DFT results

## InRh4Sb3 (space group Pm)
r2SCAN results
resistivity × MFP, worst axis: 61.2 ×10⁻¹⁶ Ω m²

## ScCu9In2 (space group R-3m)
r2SCAN results
resistivity × MFP, worst axis: 13.2 ×10⁻¹⁶ Ω m²

## La3Cu2Ag2 (space group C2/m)
r2SCAN results
resistivity × MFP, worst axis: 30.9 ×10⁻¹⁶ Ω m²

## SnInIr2Mg4 (space group P-6m2)
r2SCAN results
resistivity × MFP, worst axis: 18.7 ×10⁻¹⁶ Ω m²

## Ti3TaNi2 (space group P4/mmm)
r2SCAN results
resistivity × MFP, worst axis: 16.2 ×10⁻¹⁶ Ω m²

## GaIn4Mg2 (space group P1)
r2SCAN results
resistivity × MFP, worst axis: 14.2 ×10⁻¹⁶ Ω m²

## SnAuAg6 (space group P-6m2)
r2SCAN results
resistivity × MFP, worst axis: 17.4 ×10⁻¹⁶ Ω m²

## Ca2Ag6Al3 (space group R-3c)
r2SCAN results
resistivity × MFP, worst axis: 23.7 ×10⁻¹⁶ Ω m²

## AgTe3 (space group I4/mmm)
r2SCAN+rVV10 results
resistivity × MFP, worst axis: 30.6 ×10⁻¹⁶ Ω m²

## Au2RhSr5 (space group C2/c)
r2SCAN results
resistivity × MFP, worst axis: 54.2 ×10⁻¹⁶ Ω m²

## InSbSe2 (space group R-3m)
r2SCAN+rVV10 results
resistivity × MFP, worst axis: 216 ×10⁻¹⁶ Ω m²

## V6MgGe6 (space group P6/mmm)
r2SCAN results
resistivity × MFP, worst axis: 30.9 ×10⁻¹⁶ Ω m²

## La6Ge2Te3S (space group C2/m)
r2SCAN+rVV10 results
resistivity × MFP, worst axis: 37.0 ×10⁻¹⁶ Ω m²

## CuZrSc2 (space group P4/mmm)
r2SCAN results
resistivity × MFP, worst axis: 17.7 ×10⁻¹⁶ Ω m²

## CuFeSb6 (space group C2/m)
r2SCAN results
resistivity × MFP, worst axis: 46.7 ×10⁻¹⁶ Ω m²
degree of spin polarization of the current: 32 %

## Au2IrSc8 (space group C2/m)
r2SCAN results
resistivity × MFP, worst axis: 72.9 ×10⁻¹⁶ Ω m²
degree of spin polarization of the current: 68 %

## Zn5Rh4Mn (space group C2/m)
r2SCAN results
resistivity × MFP, worst axis: 25.2 ×10⁻¹⁶ Ω m²

## Ni6AuZn2 (space group C2/m)
r2SCAN results
resistivity × MFP, worst axis: 11.9 ×10⁻¹⁶ Ω m²
degree of spin polarization of the current: 66 %

## In4Au3AgSr2 (space group P-4m2)
r2SCAN results
resistivity × MFP, worst axis: 33.4 ×10⁻¹⁶ Ω m²

## Sc7Cu2Te2 (space group Imm2)
r2SCAN results
resistivity × MFP, worst axis: 77.6 ×10⁻¹⁶ Ω m²
degree of spin polarization of the current: 16 %

## Rh5Co4 (space group I4/mmm)
r2SCAN results
resistivity × MFP, worst axis: 8.70 ×10⁻¹⁶ Ω m²
degree of spin polarization of the current: 19 %

## PdNiYGe2 (space group I-4m2)
r2SCAN results
resistivity × MFP, worst axis: 13.7 ×10⁻¹⁶ Ω m²

## GaPd3Y2Si4 (space group P-4m2)
r2SCAN results
resistivity × MFP, worst axis: 26.0 ×10⁻¹⁶ Ω m²

## CuHf2Ge2 (space group C2/m)
r2SCAN results
resistivity × MFP, worst axis: 21.9 ×10⁻¹⁶ Ω m²